Simulation summary

With DFT-r2SCAN, we obtain for CaPtGe3 in I4mm a conventional cell volume of 198.4 Å³ and a number of formula units Z of 2.